Rh$_{2}$LaSbAs (P4/nmm) by r²SCAN → number of electrons in occupied 4p states per As atom 3.4, mean energy of the filled arsenic 4p states measured from the Fermi level -4.04 eV
Pa2CoC2 (I4/mmm) by r²SCAN → number of electrons in occupied 6d states per Pa atom 2.8, number of electrons in occupied 5f states per Pa atom 1.5, mean energy of the filled protactinium 5f states measured from the Fermi level -1.76 eV, number of electrons in occupied 3d states per Co atom 7.7, mean energy of the filled cobalt 3d states measured from the Fermi level -2.20 eV, number of electrons in occupied 2p states per C atom 3.0
GaLa$_{3}$I$_{3}$ (I4$_{1}$32) by r²SCAN+rVV10 → number of electrons in occupied 5d states per La atom 2.1, mean energy of the filled lanthanum 5d states measured from the Fermi level -2.26 eV, number of electrons in occupied 4f states per La atom 0.1, mean energy of the filled lanthanum 4f states measured from the Fermi level -2.00 eV, number of electrons in occupied 4s states per Ga atom 1.2, mean energy of the filled gallium 4s states measured from the Fermi level -5.42 eV
ordered CuGeAs$_{1.5}$P$_{0.5}$ (C2) by r²SCAN → number of electrons in occupied 3d states per Cu atom 9.6, mean energy of the filled copper 3d states measured from the Fermi level -3.08 eV, number of electrons in occupied 4s states per Ge atom 1.4, mean energy of the filled germanium 4s states measured from the Fermi level -9.32 eV, number of electrons in occupied 4p states per Ge atom 2.4, number of electrons in occupied 4s states per As atom 1.7
Zn$_{4}$PdNi (C2/m) by r²SCAN → number of electrons in occupied 3d states per Ni atom 9.1, mean energy of the filled nickel 3d states measured from the Fermi level -1.70 eV, number of electrons in occupied 4d states per Pd atom 9.6, mean energy of the filled palladium 4d states measured from the Fermi level -3.61 eV, number of electrons in occupied 3d states per Zn atom 10, mean energy of the filled zinc 3d states measured from the Fermi level -7.76 eV
Cr$_{2}$MnSe$_{2}$S$_{2}$ (F$\bar{4}$3m) by r²SCAN → number of electrons in occupied 3d states per Mn atom 5.3, occupied Mn 3d band center relative to the valence band maximum -2.87 eV, number of electrons in occupied 3d states per Cr atom 4.7, occupied Cr 3d band center relative to the valence band maximum -2.14 eV, number of electrons in occupied 4p states per Se atom 4.7, occupied Se 4p band center relative to the valence band maximum -2.89 eV
ZnBa$_{2}$B$_{6}$O$_{12}$ (P$\bar{1}$) by r²SCAN → number of electrons in occupied 2p states per O atom 5.0, occupied O 2p band center relative to the valence band maximum -3.27 eV
Zn$_{5}$Mg$_{12}$Ca (Immm) by r²SCAN → number of electrons in occupied 3d states per Zn atom 10, mean energy of the filled zinc 3d states measured from the Fermi level -7.60 eV